Calculated properties

monoclinic Mg<sub>3</sub>RhBi (Pm) was studied in r2SCAN, where its unit cell volume equals 212.8 Å³ and its number of atoms in the cell equals 10.